Computed values

Compound, Space group, Functional, E_hull [meV per atom], Atomization energy per atom [eV per atom], Density of states at the Fermi energy [per eV per atom], Bare Sommerfeld coefficient [mJ/(mol K²)], Mass density [g/cm³]
Ca8 Pd1 Zn2, C2/m, r2SCAN, 53, 2.35, 1.05, 27.2, 2.71